When Ca3Cd2As2Se2 (Pnnm) is calculated with r²SCAN, the high-frequency dielectric constant ε_∞ (r2SCAN) is 7.44.